DFT results

Ca₄Cu₃H₁₂ (Im3̄m, no. 229) was studied in DFT (PBEsol), where its unit cell volume (38 atoms) equals 353.0 Å³.

Within DFT (r2SCAN), LiScSTe (P3m1) is found to have a unit cell volume (Z = 1) of 95.88 Å³ and a volume per atom of 23.97 Å³.

Within SevenNet-l3i5+D3(BJ) (machine-learned potential), Se₂Cl (C2/m, no. 12) is found to have a unit cell volume (Z = 4) of 282.3 Å³.

Within r2SCAN+rVV10, Tl₂PbBr₄ (Pbam, no. 55) is found to have a unit cell volume (Z = 2) of 498.3 Å³.

monoclinic europium orthoniobate was studied in DFT (r2SCAN), where its unit cell volume (24 atoms) equals 306.7 Å³.

IrCu (I4₁/amd, no. 141) was studied in hybrid DFT (HSE06), where its unit cell volume equals 104.0 Å³, its number of formula units Z equals 4 and its volume per atom equals 13.00 Å³.

Within DFT (PBE), Sn₃O (R3̄c, no. 167) is found to have a unit cell volume (hexagonal axes) of 547.4 Å³ and a number of atoms in the cell of 24.

Within DFT (r2SCAN), Co₃AlSi₅ (C2/c, no. 15) is found to have a unit cell volume of 463.0 Å³ and a number of formula units Z of 4.

Within DFT (r2SCAN), Pd (palladium) is found to have a unit cell volume (4 atoms) of 59.71 Å³ and a volume per atom of 14.93 Å³.

Within DFT (PBEsol), WP (Fm-3m) is found to have a unit cell volume of 118.9 Å³ and a number of formula units Z of 4.

Within DFT (PBE), PdTe₂ (palladium ditelluride) (P3̄m1, no. 164) is found to have a unit cell volume (3 atoms) of 78.02 Å³.

Within DFT (r2SCAN), Hf4Zr3SbO16 (P1) is found to have a unit cell volume (96 atoms) of 1102 Å³.

Within DFT (PBEsol), BiP₃Se₂Te₄ (Imm2, no. 44) is found to have a unit cell volume of 487.5 Å³, a number of atoms in the cell of 20 and a volume per atom of 24.38 Å³.

Ba₄PtLi (C2/m, no. 12) was studied in r2SCAN+rVV10, where its unit cell volume (Z = 2) equals 601.9 Å³.

Within r2SCAN+U, Ba₁₆Mn₇SnO₃₂ (C2/m, no. 12) is found to have a unit cell volume (Z = 2) of 1664 Å³.

Within DFT (r2SCAN), Ni₄Pt (I4/m, no. 87) is found to have a unit cell volume (10 atoms) of 115.8 Å³ and a volume per atom of 11.58 Å³.

Within DFT (LDA), MoReSi (P6̄2m, no. 189) is found to have a unit cell volume of 124.5 Å³ and a number of atoms in the cell of 9.

Pr₂PdBi₄ (P4̄m2, no. 115) was studied in r2SCAN+rVV10, where its unit cell volume equals 206.2 Å³ and its number of formula units Z equals 1.

Within SevenNet-0 (machine-learned potential), MgPbSSe (R3m, no. 160) is found to have a unit cell volume (hexagonal axes) of 286.0 Å³ and a number of atoms in the cell of 12.

La₅Ag (P4/mmm, no. 123) was studied in MS-B86bl, where its unit cell volume equals 199.8 Å³ and its number of formula units Z equals 1.

PaNF (R3̄m, no. 166) was studied in DFT (r2SCAN), where its unit cell volume (hexagonal axes) equals 261.7 Å³ and its number of atoms in the cell equals 18.

Within hybrid DFT (HSE06), Cu₂HgSnTeS₃ (Cm, no. 8) is found to have a unit cell volume (Z = 2) of 377.9 Å³ and a volume per atom of 23.62 Å³.

Within DFT (r2SCAN), Al₆PSb₅ (P3m1, no. 156) is found to have a unit cell volume of 334.5 Å³ and a number of formula units Z of 1.

SrCePuN₃ (P2₁/m, no. 11) was studied in DFT (r2SCAN), where its unit cell volume (12 atoms) equals 202.7 Å³ and its volume per atom equals 16.89 Å³.